r2SCAN meta-GGA gives the CoIrZnZr(110) surface (F$\bar{4}$3m, No. 216) (slab thickness = 8.7 Å) a specific surface energy of 2.1 J m⁻².